[r2SCAN meta-GGA] BaPd₅P₂ (space group Immm, orthorhombic): number of electrons in occupied 5p states per Ba atom = 6.0, centre of gravity of the occupied Ba 5p states with respect to the Fermi energy = -13.43 eV, number of electrons in occupied 4d states per Pd atom = 9.3, centre of gravity of the occupied Pd 4d states with respect to the Fermi energy = -3.17 eV, number of electrons in occupied 3p states per P atom = 3.7, centre of gravity of the occupied P 3p states with respect to the Fermi energy = -4.51 eV